Calculated properties

| Compound | Space group | Case | Method | Remark | Result |
|---|---|---|---|---|---|
| Al5C3N | No. 194 | B_C, Wyckoff position 2a at (0, 0, 0), chemical potentials most favourable to the defect | r2SCAN with HSE06 band edges | further charges may be stable | ΔE_f(q = 0) with the Fermi energy at the VBM 1.09 eV; ΔE_f(q = -1) with the Fermi energy at the VBM 1.44 eV |
| rock-salt SrO | - | Sr_i, at the defect's most favorable μ limit | r2SCAN with HSE06 band edges | further charges may be stable | ΔE_f(q = +1) with the Fermi energy at the VBM 3.59 eV; ΔE_f(q = 0) with the Fermi energy at the VBM 8.37 eV |
| AlZn2AgTe4 | No. 121 | Li_Zn, at the defect's most favorable μ limit | r2SCAN+rVV10 with HSE06 band edges | - | ΔE_f(q = 0) with the Fermi energy at the VBM 0.82 eV; ΔE_f(q = -1) with the Fermi energy at the VBM 0.87 eV |
| carlfriesite (CaTe3O8) | - | V_O, 8f site at (0.1, 0.24, 0.12), most favorable growth conditions for the defect | r2SCAN with HSE06 band edges | further charges may be stable; From another starting structure this defect rearranged the whole cell, so a lower form exists, its energies are upper limits, and its levels may be wrong | ΔE_f(q = +2) with the Fermi energy at the VBM -1.80 eV; ΔE_f(q = +1) with the Fermi energy at the VBM -0.39 eV; ΔE_f(q = 0) with the Fermi energy at the VBM 0.76 eV |
| CsK2HoP2O8 | No. 164 | Cs_K, at the defect's most favorable μ limit | r2SCAN with HSE06 band edges | - | ΔE_f(q = 0) with the Fermi energy at the VBM 0.18 eV |
| HgCu2SiTe2S2 | No. 5 | N_S, at the defect's most favorable μ limit | r2SCAN with HSE06 band edges | - | ΔE_f(q = 0) with the Fermi energy at the VBM 3.23 eV; ΔE_f(q = -1) with the Fermi energy at the VBM 3.25 eV |
| K2GeF6 | P-3m1 | interstitial H, in the growth that favours it most | r2SCAN with HSE06 band edges | - | ΔE_f(q = +1) with the Fermi energy at the VBM -3.44 eV; ΔE_f(q = 0) with the Fermi energy at the VBM 3.31 eV; ΔE_f(q = -1) with the Fermi energy at the VBM 9.11 eV |
| MgHg2S3 | Cmc21 | Hg vacancy, in the growth that favours it most | r2SCAN+rVV10 with HSE06 band edges | further charges may be stable | ΔE_f(q = +4) with the Fermi energy at the VBM 0.31 eV; ΔE_f(q = +3) with the Fermi energy at the VBM 0.44 eV; ΔE_f(q = +2) with the Fermi energy at the VBM 0.62 eV; ΔE_f(q = +1) with the Fermi energy at the VBM 1.83 eV; ΔE_f(q = 0) with the Fermi energy at the VBM 2.17 eV; ΔE_f(q = -2) with the Fermi energy at the VBM 3.80 eV |
| AlAgTe2 | No. 122 | Mg_Al, at the defect's most favorable μ limit | r2SCAN+rVV10 with HSE06 band edges | - | ΔE_f(q = 0) with the Fermi energy at the VBM 0.97 eV; ΔE_f(q = -1) with the Fermi energy at the VBM 1.04 eV |
| Ba5Si2N6 | No. 19 | V_Ba, 4a site (0.17, 0.74, 0.23), in equilibrium with the host's decomposition products | r2SCAN with HSE06 band edges | - | ΔE_f(q = -1) with the Fermi energy at the VBM 3.73 eV; ΔE_f(q = -2) with the Fermi energy at the VBM 4.67 eV |
| chalcopyrite ZnSiP2 | No. 122 | V_Si, at the defect's most favorable μ limit | r2SCAN with HSE06 band edges | further charges may be stable | ΔE_f(q = -4) with the Fermi energy at the VBM 9.98 eV |
| moskvinite-(Y) (YNa2KSi6O15) | - | F_O, lattice site 16j, frac. coords. 0.19 0.09 0.08, grown under conditions where the defect forms most readily | r2SCAN with HSE06 band edges | - | ΔE_f(q = +1) with the Fermi energy at the VBM -3.21 eV; ΔE_f(q = 0) with the Fermi energy at the VBM 2.56 eV; ΔE_f(q = -1) with the Fermi energy at the VBM 7.32 eV |